Calculated properties

[r²SCAN] Sc3In2N5 [C2/m]: unit-cell volume = 237.6 Å³, number of formula units Z = 2
[r²SCAN] Zn₂Co₃B₂ [Cmmm] (remark: doubtful): unit-cell volume = 138.7 Å³, number of atoms in the cell = 14
[MACE-MPA-0 (machine-learned potential)] BeSO₄ [F-43m]: unit-cell volume = 360.2 Å³, number of atoms in the cell = 24, volume per atom = 15.01 Å³
[MACE-MPA-0 (machine-learned potential)] Cd₂RbCsBr₆ [Fm-3m]: unit-cell volume = 1424 Å³, number of formula units Z = 4, volume per atom = 35.61 Å³
[GGA-PBEsol] Pd3Rh [Pm-3m]: unit-cell volume = 57.05 Å³, number of atoms in the cell = 4
[r²SCAN] OsB [I4₁md]: unit-cell volume = 82.93 Å³, number of atoms in the cell = 8
[r2SCAN+D4] NiLu [Pnma]: unit-cell volume (Z = 4) = 146.2 Å³
[r²SCAN] scheelite-type ZnCaF₄: unit-cell volume (Z = 4) = 303.6 Å³
[PBE+D3(BJ)] NbSeTe [P3m1]: unit-cell volume = 277.8 Å³, number of formula units Z = 4
[PET-OMat-S (machine-learned potential)] Si₂GeSn [P2/m]: unit-cell volume = 198.0 Å³, number of formula units Z = 2
[GGA-PBE] AlCo₃ [P-3m1]: unit-cell volume = 46.22 Å³, number of atoms in the cell = 4
[PET-MAD-S 1.6 (machine-learned potential)] Sr2Mg3GaSn4 [P-4m2]: unit-cell volume = 276.9 Å³, number of atoms in the cell = 10
[HSE] Al7P5Sb2 [R3m]: unit-cell volume (hexagonal axes, Z = 3) = 957.8 Å³
[r2SCAN+rVV10] PbK₂Cl₆ [Fm-3m]: unit-cell volume (36 atoms) = 1005 Å³
[HSE06+D3] Nd₂O₂Se [P-3m1]: unit-cell volume = 94.10 Å³, number of formula units Z = 1
[r2SCAN+U] SnHfO₄ [P2/c]: unit-cell volume = 145.1 Å³, number of formula units Z = 2
[r2SCAN+rVV10] AgCs₃S₂ [R-3c]: unit-cell volume (hexagonal axes) = 1424 Å³, number of formula units Z = 6
[GGA-PBEsol] CaCo2Ga2 [Fddd]: unit-cell volume (40 atoms) = 665.5 Å³
[GFN1-xTB (tight binding)] rocksalt GaN [Fm-3m]: unit-cell volume = 87.76 Å³, number of atoms in the cell = 8
[SevenNet-0 (machine-learned potential)] In₂GeS [R3m]: unit-cell volume (hexagonal axes, Z = 3) = 349.5 Å³, volume per atom = 29.13 Å³
[r²SCAN] AlKSi [P6₃/mmc]: unit-cell volume = 169.8 Å³, number of formula units Z = 2
[GGA-PBE] Zn₃Cd₂MnO₆ [P3m1]: unit-cell volume (12 atoms) = 168.6 Å³
[GGA-PBEsol] Cd6ZnHg3Se2Te8 [C2]: unit-cell volume = 1278 Å³, number of formula units Z = 2, volume per atom = 31.94 Å³
[r²SCAN] AlNi₄Ti [F-43m]: unit-cell volume = 286.7 Å³, number of atoms in the cell = 24, volume per atom = 11.94 Å³
[HSE] Ba2Mg4Se5S [C2]: unit-cell volume = 619.4 Å³, number of formula units Z = 2
[SevenNet-l3i5 (machine-learned potential)] Be₂CsBO₃F₂ [R32]: unit-cell volume (hexagonal axes, Z = 3) = 382.4 Å³
[r²SCAN] Sn₇Pd₈Hf₉ [F-43m]: unit-cell volume (96 atoms) = 2049 Å³, volume per atom = 21.34 Å³
[r²SCAN] Pd₂Te₃ [R-3]: unit-cell volume (hexagonal axes, Z = 6) = 736.8 Å³
[MACE-MPA-0 (machine-learned potential)] Sr2HfZrO6 [Pmm2]: unit-cell volume = 145.7 Å³, number of formula units Z = 1
[GGA-PBEsol] AlAg [Fd-3m]: unit-cell volume (16 atoms) = 266.9 Å³
[r²SCAN] HfScP₂ [I4₁/amd]: unit-cell volume (Z = 4) = 291.0 Å³, volume per atom = 18.19 Å³
[r2SCAN+rVV10] Cd₂TeSe [I-42d]: unit-cell volume = 501.6 Å³, number of formula units Z = 4